Simulation summary

When Co$_{4}$Cs$_{3}$O$_{12}$ (P-6m2) is calculated with DFT-r2SCAN, the maximum magnetic moment on an individual atom is 1.18 Bohr magnetons, the magnetization is 0.32 T, the magnitude of the spin polarisation P at the Fermi energy is 100 % and the energy gain of the FM state over the most stable alternative spin configuration is 0.0 meV per magnetic atom. When UThAs$_{2}$ (P4/mmm) is calculated with DFT-r2SCAN, the maximum magnetic moment on an individual atom is 2.53 Bohr magnetons, the magnetization is 0.00 T, the magnitude of the spin polarisation P at the Fermi energy is 0.0 % and the energy gain of the FM state over the most stable alternative spin configuration is -11 meV per magnetic atom. We ran DFT-PBEsol on MgCoAs (Pnma) (remark: the magnetic order is undecided) and found that its maximum magnetic moment on an individual atom is 0.11 Bohr magnetons, its magnetization is 0.00 T, its magnitude of the spin polarisation P at the Fermi energy is 0.0 % and its energy gain of the FM state over the most stable alternative spin configuration is 0.0 meV per magnetic atom. When Co$_{5}$S$_{4}$Br$_{2}$ (P-3m1) is calculated with r2SCAN+rVV10, the maximum magnetic moment on an individual atom is 2.05 Bohr magnetons, the magnetization is 0.00 T, the magnitude of the spin polarisation P at the Fermi energy is 0.0 % and the energy gain of the FM state over the most stable alternative spin configuration is -72 meV per magnetic atom. We ran r2SCAN+U on lithium gadolinium double tungstate (LiGdW$_{2}$O$_{8}$) (P-1) (remark: the magnetic order is undecided) and found that its maximum magnetic moment on an individual atom is 6.87 Bohr magnetons, its magnetization is 0.53 T and its energy gain of the FM state over the most stable alternative spin configuration is 0.0 meV per magnetic atom. We ran DFT-r2SCAN on V$_{2}$SiO$_{4}$ (Fd-3m) and found that its maximum magnetic moment on an individual atom is 2.05 Bohr magnetons, its magnetization is 0.00 T and its energy gain of the FM state over the most stable alternative spin configuration is -448 meV per magnetic atom. We ran DFT-r2SCAN on MnNbGe (P-62m) and found that its maximum magnetic moment on an individual atom is 3.28 Bohr magnetons, its magnetization is 0.00 T, its magnitude of the spin polarisation P at the Fermi energy is 0.0 % and its energy gain of the FM state over the most stable alternative spin configuration is -38 meV per magnetic atom. When HfCrS$_{2}$ (Cmcm) is calculated with DFT-r2SCAN, the maximum magnetic moment on an individual atom is 3.48 Bohr magnetons, the magnetization is 0.00 T, the magnitude of the spin polarisation P at the Fermi energy is 0.0 % and the energy gain of the FM state over the most stable alternative spin configuration is -26 meV per magnetic atom. When PdGd (Cmcm) is calculated with DFT-r2SCAN (remark: the magnetic order is undecided), the maximum magnetic moment on an individual atom is 7.13 Bohr magnetons, the magnetization is 1.89 T, the magnitude of the spin polarisation P at the Fermi energy is 2 % and the energy gain of the FM state over the most stable alternative spin configuration is 3 meV per magnetic atom. As measured, it has a saturation magnetisation of 2.02 T (CrB type, polycrystal, 3.95 K, vibrating sample magnetometer). When Fe$_{4}$Cu$_{2}$S$_{7}$ (C2) is calculated with DFT-r2SCAN, the maximum magnetic moment on an individual atom is 3.33 Bohr magnetons, the magnetization is 0.00 T and the energy gain of the FM state over the most stable alternative spin configuration is -471 meV per magnetic atom. When AlFeCaTe$_{4}$ (P3m1) is calculated with DFT-PBE, the maximum magnetic moment on an individual atom is 3.10 Bohr magnetons, the magnetization is 0.00 T and the energy gain of the FM state over the most stable alternative spin configuration is -315 meV per magnetic atom. When CoFeSe2 (P-4m2) is calculated with r2SCAN+rVV10, the maximum magnetic moment on an individual atom is 3.10 Bohr magnetons and the magnetization is 0.00 T.